Calculated properties

According to r2SCAN+D4, Zn<sub>8</sub>WP<sub>8</sub>Se<sub>7</sub>S<sub>16</sub> (Cm, #8) has a magnetic moment per atom of 0.00 μ_B/atom.

According to r2SCAN+rVV10 with HSE06 band edges, the PbI<sub>2</sub>/Sb<sub>2</sub>Te<sub>3</sub> vdW heterojunction (remark: this method failed a lab check: barrier for holes) has a valence band lineup (Sb<sub>2</sub>Te<sub>3</sub> measured from PbI<sub>2</sub>) of 1.64 eV.

At the DFT (r2SCAN) level, the Sc<sub>3</sub>MgIn<sub>2</sub> (310) surface (C2/m, #12) (top layer Sc<sub>3</sub>MgIn<sub>2</sub>, then Sc<sub>3</sub>MgIn<sub>2</sub>) shows a direction-averaged surface stress (tensile positive) of 0.8 N/m.

According to DFT-LDA, In<sub>3</sub>NAs<sub>2</sub> (P3m1, #156) (under 1 GPa) has a DOS near E<sub>F</sub> (about ±0.4 eV) of 0.125 states/eV per atom.

At the BLYP level, a neutral Li-on-Sc antisite defect in LiScNiSi (F-43m, #216) (relative to the pure elements, supercell of 32 atoms) (remark: doubtful: it includes the strain energy of another functional's geometry) shows a formation enthalpy of 1.01 eV.

At the r2SCAN+rVV10 level, CuAu-type InGaAs<sub>2</sub> shows a NN Ga–As separation of 2.47 Å and a NN In–As separation of 2.61 Å.

According to DFT (r2SCAN), LaYMg<sub>4</sub> (F-43m, #216) has a volume-normalised absorption cross-section of a small spherical particle in water over 400–700 nm of 23 μm²/μm³ and a volume-normalised absorption cross-section of a small spherical particle in water over 700–1350 nm of 5.4 μm²/μm³.

According to r2SCAN+rVV10, Cmcm TiSi2(001) on C2/m HgCdO2(11-1) has a minimum atom–atom distance between film and substrate of 1.64 Å and an interface dipole potential step ΔV of -0.31 eV.

According to AMSET without the carriers' screening of phonons (r2SCAN's bands fitted to HSE06's, with spin-orbit coupling), MgCd<sub>2</sub>Se<sub>3</sub> (Imm2, #44) has a fraction of electron scattering due to polar phonons in the pure crystal at 900 K of 96 %, a ratio of the maximum n-type power factor along the best axis to the worst-axis power factor at the same carrier concentration (AMSET, 900 K) of 1.0, a (S²σ)_max along the best-performing axis (n-type, T = 900 K, AMSET) of 4.3 μW/(cm K²), an electrical conductivity at an electron concentration of 10¹⁹ cm⁻³ and 900 K (AMSET) of 78 S/cm and a μ<sub>e</sub> (n = 10¹⁹ cm⁻³, 900 K, AMSET) of 49 cm2/V·s.

At the DFT (r2SCAN) level, FrTl<sub>2</sub>In (P2<sub>1</sub>/m, #11) shows an imaginary part of the interband dielectric function at 0.5 eV of 41, an imaginary part of the interband dielectric function at 0.75 eV of 37, an imaginary part of the interband dielectric function at 1 eV of 29, an imaginary part of the interband dielectric function at 1.25 eV of 19, an imaginary part of the interband dielectric function at 1.5 eV of 15 and an imaginary part of the interband dielectric function at 2 eV of 17.

At the r2SCAN+rVV10 level, the (101) surface of In2Se2S (I41md) (ending in half a plane of In over S, from the bulk band edges) shows an E<sub>vac</sub> − E<sub>CBM</sub> of 4.48 eV.

At the DFT (r2SCAN) level, FePd<sub>2</sub>Pt (P4/mmm, #123) shows a magnetic moment per atom of 1.15 μ_B/atom.

According to optB88-vdW, W<sub>5</sub>Mo<sub>4</sub> (I4/mmm, #139) has a DOS near E<sub>F</sub> (about ±0.2 eV) of 0.531 states/eV per atom.

According to DFT (r2SCAN), Hf3InC (Pm-3m) has an E<sub>f</sub> of -0.55 eV/atom.

According to DFT (r2SCAN), ZrRh<sub>4</sub>Zn<sub>2</sub>Ga (P4/mmm, #123) has a Re ε<sub>r</sub> at 633 nm wavelength of 9.7 and an imaginary dielectric function ε<sub>2</sub>(633 nm) of 19.

According to HSE06 + SOC, electrons in Tl4V2O7 (P-3m1) has a maximum PF/τ at 300 K of 6.3 ×10¹⁰ W/(m K² s), a maximum PF/τ at 600 K of 12 ×10¹⁰ W/(m K² s) and a maximum PF/τ at 900 K of 19 ×10¹⁰ W/(m K² s).